At the r2SCAN+rVV10 level, CsHgScI$_6$ (#5) shows an electron occupation of the 5p subshell per cesium atom of 6.0, an occupied Cs 5p band center relative to the valence band maximum of -7.42 eV, an electron occupation of the 5d subshell per mercury atom of 10, an occupied Hg 5d band center relative to the valence band maximum of -6.07 eV, an electron occupation of the 3d subshell per scandium atom of 1.6 and an electron occupation of the 5p subshell per iodine atom of 5.4.